First-principles data

## Fe4RhAl5 in Pmmm
DFT (r2SCAN) results
maximum sphere-projected spin moment: 2.18 μ_B

## Pb2UO2(TeO3)3 in No. 14
DFT (r2SCAN) results
Pb 6s orbital occupancy per atom: 1.9
centroid of the occupied Pb 6s PDOS (E_VBM = 0): -5.23 eV
Pb 6p orbital occupancy per atom: 0.9
centroid of the occupied Pb 6p PDOS (E_VBM = 0): -2.99 eV
U 6d orbital occupancy per atom: 1.7
centroid of the occupied U 6d PDOS (E_VBM = 0): -3.81 eV

## MgSiP2 (magnesium silicon phosphide) in No. 33
hybrid DFT (HSE06) results
calculated band-gap energy: 2.5 eV
experimental value: MgSiP2 (chalcopyrite, I-42d): band gap 2.03 eV

## MgSe2O5 (magnesium diselenite) in No. 60, Al incorporated on the Mg sublattice
hybrid DFT (HSE06) results
(+1/−1) CTL above the VBM: 3.08 eV
(+1/−1) CTL below the CBM: 1.31 eV

## 4H-SiC covered by Sc0.8Mg0.2O1.4
r2SCAN with hybrid band edges results
remark: a learned potential made the glass
hole barrier height: 2.186 eV

## RbKO2 in No. 15, uniaxial strain ∥ [001]: +0.75%
DFT-PBEsol results
calculated band-gap energy: 2.3 eV

## Tl2SnO3 in No. 62
DFT (r2SCAN) results
rms vibrational amplitude of thallium along a single axis at T = 0 K: 0.041 Å
rms vibrational amplitude of tin along a single axis at T = 0 K: 0.032 Å
rms vibrational amplitude of oxygen along a single axis at T = 0 K: 0.058 Å

## ZnV2O6 (zinc metavanadate) in No. 2, 300 K
DFT (r2SCAN) results
median phonon mean free path for heat conduction: 19 nm
κ-weighted median phonon speed: 3.2 km s⁻¹
median lifetime of heat-carrying phonons: 5.5 ps

## wurtzite gallium(III) phosphide, C incorporated on the P sublattice, growth conditions most conducive to defect formation
r2SCAN with HSE06 band edges results
formation energy with the Fermi level at midgap: 1.17 eV

## Lu8O11 in No. 2
DFT (r2SCAN) results
cell volume per atom: 15 A^3/atom

## YMgZn in No. 189
DFT (r2SCAN) results
daylight transmission at 10 nm thickness: 28 %
hyperbolic spectral bandwidth Δ(ħω): 0.00 eV
average interband contribution to Im(ε) in the 800–2500 nm range: 35

## BaBi3Fe3TiO12 in No. 146
hybrid DFT (HSE06) results
largest absolute integrated magnetization in any Fe atomic sphere: 4.01 μ_B
largest absolute integrated magnetization in any O atomic sphere: 0.12 μ_B

## V2SiO5 in No. 2
hybrid DFT (HSE06) results
cell volume per atom: 10 A^3/atom

## Hf3Pd4 in No. 148
DFT (r2SCAN) results
hyperbolic spectral bandwidth Δ(ħω): 0.00 eV
average interband contribution to Im(ε) in the 800–2500 nm range: 43

## SrLaAg2Ge2 in P-3m1
hybrid DFT (HSE06) results
cell volume per atom: 25 A^3/atom

## RaSnCl6 in No. 148
DFT (r2SCAN) results
hole conductivity effective mass (directional harmonic mean): 1.994 m_e